OFR2 run on ScRhPtSn (I-4m2, tetragonal) finished: unit cell volume = 133.2 Å³, number of formula units Z = 2